Li3CoMnO5 (C2/m, monoclinic) / r²SCAN+U / unit-cell volume (Z = 4): 324.4 Å³ / volume per atom: 8.110 Å³
lithium hexafluorobismuthate (P312, trigonal) / DFT (LDA) / unit-cell volume (Z = 1): 95.42 Å³
BaAl2TiO6 (P4/mmm, tetragonal) / MACE-MPA-0 (machine-learned potential) / unit-cell volume: 106.5 Å³ / number of formula units Z: 1
AlB2N3 (Cmc21, orthorhombic) / optB88-vdW / unit-cell volume: 175.6 Å³ / number of atoms in the cell: 24
silver(I) sulfide (P21/m, monoclinic) / PET-OMat-S (machine-learned potential) (remark: doubtful: it relaxed to a cell whose proportions differ from the given one's by over 8%) / unit-cell volume (6 atoms): 136.5 Å³ / volume per atom: 22.75 Å³
chalcopyrite beryllium silicon nitride (I-42d, tetragonal) / DFT-r2SCAN / unit-cell volume: 133.4 Å³ / number of atoms in the cell: 16 / volume per atom: 8.340 Å³
BaSrFe4O8 (P-31m) / r²SCAN+U / unit-cell volume (14 atoms): 208.5 Å³
La4TaAs2Te (P2/m) / r²SCAN+SOC / unit-cell volume (8 atoms): 246.5 Å³
Cs2NaAl2AsSe3 (Pnma) / r²SCAN+rVV10 / unit-cell volume (Z = 4): 1104 Å³
ZrTi2SnN (Cmcm, orthorhombic) / DFT-r2SCAN / unit-cell volume (20 atoms): 321.6 Å³ / volume per atom: 16.08 Å³
Sc2CS (P63/mmc) / DFT (LDA) / unit-cell volume: 116.3 Å³ / number of formula units Z: 2
PdNi5 (Cmmm, orthorhombic) / r²SCAN+rVV10 / unit-cell volume (12 atoms): 134.6 Å³ / volume per atom: 11.21 Å³
Ni3AgBi (P-6m2) / MACE-MPA-0 (machine-learned potential) / unit-cell volume: 82.54 Å³ / number of formula units Z: 1
Ni3Au (Pm-3m, cubic) / revPBE / unit-cell volume (Z = 1): 51.66 Å³
CaMnO2 (R-3m, rhombohedral) / DFT-PBE (remark: not the ground state) / unit-cell volume (hexagonal axes, 12 atoms): 150.5 Å³ / volume per atom: 12.54 Å³
KAuCdS2 (P2/c, monoclinic) / PET-OMat-S (machine-learned potential) / unit-cell volume: 275.4 Å³ / number of formula units Z: 2 / volume per atom: 27.54 Å³
Sc2AlN3 (Immm, orthorhombic) / SevenNet-l3i5 (machine-learned potential) / unit-cell volume: 127.7 Å³ / number of formula units Z: 2
Zn4STe3 (R3m) / Stillinger-Weber (force field) / unit-cell volume (hexagonal axes, 24 atoms): 627.1 Å³ / volume per atom: 26.13 Å³
Ti4CuAgAl6 (C2/m, monoclinic) / SevenNet-l3i5 (machine-learned potential) / unit-cell volume: 381.4 Å³ / number of atoms in the cell: 24 / volume per atom: 15.89 Å³
hafnium indium carbide MAX phase (P63/mmc, hexagonal) / MACE-MPA-0 (machine-learned potential) / unit-cell volume (Z = 2): 141.8 Å³ / volume per atom: 17.72 Å³
Ti6CN5 (P2/m) / GFN1-xTB (tight binding) / unit-cell volume (12 atoms): 111.8 Å³
Mn2CoB2 (Cmmm, orthorhombic) / r²SCAN+rVV10 / unit-cell volume (Z = 2): 91.10 Å³ / volume per atom: 9.110 Å³
Ir7Ni5 (Pmm2, orthorhombic) / SevenNet-l3i5 (machine-learned potential) / unit-cell volume (12 atoms): 160.4 Å³
Lu3Fe4Ge4 (Immm, orthorhombic) / DFT-PBE / unit-cell volume: 365.4 Å³ / number of atoms in the cell: 22
LiBi2PdO6 (R3, rhombohedral) / DFT-r2SCAN / unit-cell volume (hexagonal axes): 376.2 Å³ / number of formula units Z: 3
alpha-disodium tetraborate / r²SCAN+D4 / unit-cell volume: 574.6 Å³ / number of atoms in the cell: 52
Nb2CN (R-3m, rhombohedral) / DFT-PBEsol / unit-cell volume (hexagonal axes): 132.5 Å³ / number of atoms in the cell: 12
Ge2ZrTiO6 (P4mm, tetragonal) / SevenNet-l3i5 (machine-learned potential) / unit-cell volume: 142.2 Å³ / number of atoms in the cell: 10
K2Ba4C12H7 (P-3m1) / r²SCAN+rVV10 / unit-cell volume (25 atoms): 384.0 Å³
copper / DFT-PBEsol / unit-cell volume: 45.05 Å³ / number of atoms in the cell: 4
Co2PdFe4 (I4mm, tetragonal) / DFT-r2SCAN / unit-cell volume: 169.1 Å³ / number of formula units Z: 2 / volume per atom: 12.08 Å³
Re8RuAl2Si3 (P4mm, tetragonal) / DFT-r2SCAN / unit-cell volume (Z = 1): 190.1 Å³